Calculated properties

| Formula | Symmetry | Method | Result |
|---|---|---|---|
| Y3Pt3Zn | Cmcm | DFT (r2SCAN) | conventional cell volume (Z = 4) 593.3 Å³ |
| W5Co | Cmmm | SevenNet-l3i5 (machine-learned potential) | conventional cell volume (Z = 2) 186.1 Å³; volume per atom 15.51 Å³ |
| TaPtGe | P2$_{1}$/m, no. 11 | DFT (r2SCAN) | conventional cell volume (Z = 2) 97.16 Å³ |
| Zr3MoC4 | C2/m | DFT (PBEsol) | conventional cell volume (16 atoms) 190.4 Å³ |
| ordered In$_{0.5}$Al$_{0.5}$Sb | R3m, no. 160 | DFT (r2SCAN) | conventional cell volume (hexagonal axes) 387.2 Å³; number of atoms in the cell 12 |
| Ni25Bi15S16 | Pm | r²SCAN+rVV10 | conventional cell volume (Z = 1) 1006 Å³; volume per atom 17.96 Å³ |
| GaAlO$_{3}$ | R$\bar{3}$, no. 148 | r²SCAN+D3(BJ)-ATM | conventional cell volume (hexagonal axes, 30 atoms) 270.3 Å³ |
| Hf$_{3}$Al$_{2}$ | P4$_{2}$/mnm, no. 136 | DFT (r2SCAN) | conventional cell volume (20 atoms) 391.4 Å³ |
| TaHf$_{2}$N$_{3}$ | P$\bar{6}$m2, no. 187 | PET-OMat-S (machine-learned potential) | conventional cell volume (Z = 1) 69.37 Å³ |
| LiBe$_{2}$Ge$_{2}$ | P4/nmm, no. 129 | DFT (PBE) | conventional cell volume 146.5 Å³; number of atoms in the cell 10 |
| ScTaO4 | P-4m2 | DFT (PBE) | conventional cell volume (6 atoms) 64.99 Å³ |
| ZrRhSb | P63/mmc | r²SCANh | conventional cell volume (6 atoms) 110.8 Å³; volume per atom 18.47 Å³ |
| LuBi$_{2}$O$_{4}$F | I$\bar{4}$m2, no. 119 | hybrid DFT (HSE06) | conventional cell volume 259.2 Å³; number of formula units Z 2; volume per atom 16.20 Å³ |
| Hg$_{3}$Sb$_{2}$ | Pn$\bar{3}$m, no. 224 | DFT (LDA) | conventional cell volume 301.3 Å³; number of formula units Z 2 |
| B2 RuTi | Pm-3m | SevenNet-0 (machine-learned potential) | conventional cell volume (Z = 1) 29.38 Å³ |
| Y$_{2}$BeMoO$_{7}$ | Cm, no. 8 | DFT (r2SCAN) | conventional cell volume 300.7 Å³; number of formula units Z 2 |